formula & space group & functional & result \\
\hline
hexagonal Zr$_5$MoC$_2$N$_4$ & P$\bar{6}$m2, no. 187 & DFT (PBEsol) & cell volume (12 atoms) 140.8 Å³; volume per atom 11.74 Å³ \\
trigonal GaPSiS & P3m1, no. 156 & PET-OMat-S+D3(BJ) (machine-learned potential) & cell volume 81.45 Å³; number of atoms in the cell 4 \\
spinel CdGa2O4 & Fd-3m & RPBE & cell volume 684.4 Å³; number of atoms in the cell 56; volume per atom 12.22 Å³ \\
cubic PbGe & F$\bar{4}$3m, no. 216 & DFT-LDA & cell volume (8 atoms) 234.8 Å³ \\